Calculated properties

crystal  symmetry  functional  result
monoclinic Hf2Zr2Zn2In5  Pm, monoclinic  PET-OMat-S (machine-learned potential)  cell volume V (11 atoms) 231.4 Å³
hexagonal Pr3Lu2Au4  P63/mcm, hexagonal  DFT-r2SCAN  unit-cell volume 463.7 Å³; number of atoms in the cell 18
orthorhombic Be2TaN3  Cmc21, orthorhombic  DFT-r2SCAN  conventional cell volume 227.8 Å³; number of atoms in the cell 24
trigonal Pt3Au2  P-3m1, trigonal  PET-OMAD-S (machine-learned potential)  cell volume (Z = 1) 78.85 Å³
tetragonal LuSI  P42/mmc, tetragonal  DFT-PBE  volume of the conventional unit cell (Z = 4) 385.2 Å³
rhombohedral CdSnF6  R-3, rhombohedral  r2SCAN0  cell volume (hexagonal axes) 372.0 Å³; number of formula units Z 3
hexagonal CaAs  P-62m, hexagonal  DFT-PBEsol  cell volume (Z = 6) 306.2 Å³
tetragonal In3P2As  I4/mmm, tetragonal  DFT-PBEsol  unit-cell volume 251.9 Å³; number of atoms in the cell 12
trigonal Ga3AlN2As2  P3m1, trigonal  DFT-PBEsol  unit cell volume 130.5 Å³; number of formula units Z 1
EuGa2Al2  I4/mmm  DFT-PBEsol  conventional cell volume (Z = 2) 194.3 Å³; volume per atom 19.43 Å³
orthorhombic Nb2WTiO8  Cmmm, orthorhombic  PET-OMat-S (machine-learned potential)  cell volume V 286.3 Å³; number of formula units Z 2
tetragonal Rb2ZnSnTe4  I-42m, tetragonal  r2SCAN+D3(BJ)-ATM  unit cell volume (16 atoms) 559.7 Å³; volume per atom 34.98 Å³